Calculated properties

Within r2SCAN, Zr$_3$GeC [Cmcm] is found to have a cell volume V of 350.4 Å³ and a number of atoms in the cell of 20. Within optB88-vdW, RhRu$_2$ [C2/c] is found to have a cell volume V of 167.6 Å³ and a number of formula units Z of 4. PbAg$_2$BeO$_4$ [I$\bar{4}$] was studied in r2SCAN, where its cell volume V (16 atoms) equals 215.7 Å³ and its volume per atom equals 13.48 Å³. Within r2SCAN, Au$_3$CuAg$_4$Sb$_4$ [I$\bar{4}$2m] is found to have a cell volume V (Z = 2) of 499.3 Å³.